First-principles data

crystal & symmetry & method & result \\
\hline
tetragonal IrIn$_6$ & P4/mmm, No. 123 & r2SCAN meta-GGA & Fermi-level density of states 0.42 per eV per atom \\
tetragonal GaAl$_4$ & I4/mmm, No. 139 & r2SCAN meta-GGA & ε$_2$ at 0.5 eV excluding the intraband (Drude) term 213; ε$_2$ at 0.75 eV excluding the intraband (Drude) term 68; ε$_2$ at 1 eV excluding the intraband (Drude) term 32; ε$_2$ at 1.25 eV excluding the intraband (Drude) term 22; ε$_2$ at 1.5 eV excluding the intraband (Drude) term 43; ε$_2$ at 2 eV excluding the intraband (Drude) term 29 \\